Sn9Si7 [P3m1] (-0.75% biaxial strain in the (0001) plane) was studied in MS2, where its computed VBM–CBM gap equals 0.00 eV.
Within HSE06 hybrid DFT, BaZrWN4 [P21/m] is found to have a computed VBM–CBM gap of 2.84 eV.
Nb3Au2 [I4/mmm] (+1.5% uniaxial strain parallel to [001]) was studied in r2SCAN meta-GGA, where its computed VBM–CBM gap equals 0.00 eV.
Na4AuHCl2 [P2/m] was studied in r2SCAN+D3(BJ)-ATM, where its computed VBM–CBM gap equals 2.55 eV.
Within HSE06 hybrid DFT, Lu8AsP3Sb4 [I4/mmm] (constrained to the Sc8AsP3Sb4 lattice) is found to have a computed VBM–CBM gap of 0.00 eV.
A random solid solution of Sc1.875Al0.125Te3 [Fddd] was studied in HSE06 hybrid DFT, where its computed VBM–CBM gap equals 0.68 eV.
Li4Np3TiS8 [R-3m] was studied in HSE06 hybrid DFT, where its computed VBM–CBM gap equals 0.65 eV.
Within DFT-LDA, VNbO4 [Cmm2] (++− spin pattern) is found to have a computed VBM–CBM gap of 0.00 eV.
Sc6Ru5Cu [Immm] was studied in r2SCAN meta-GGA, where its computed VBM–CBM gap equals 0.00 eV.
Within r2SCAN+rVV10, In3Ga4AlAs8 [Pm] (-1% (010) biaxial strain) is found to have a computed VBM–CBM gap of 0.40 eV.
Within r2SCAN+rVV10, CuCo2Se3 [P3m1] is found to have a computed VBM–CBM gap of 0.00 eV.
PbTi2SnO6 [Amm2] (-1% uniaxial strain along [100]) was studied in DD-r2SCANH, where its computed VBM–CBM gap equals 2.93 eV.
KGaC [P63/mmc] was studied in HSE06 hybrid DFT, where its computed VBM–CBM gap equals 0.68 eV.
Within DFT (PBEsol), Na2MnS2 [Ibam] (remark: not the ground state) is found to have a computed VBM–CBM gap of 0.35 eV.
Within r2SCAN+U+rVV10, RbTlMn2Br6 [C2/c] is found to have a computed VBM–CBM gap of 3.65 eV.
BaAg2InGe [Imm2] was studied in r2SCAN meta-GGA, where its computed VBM–CBM gap equals 0.00 eV.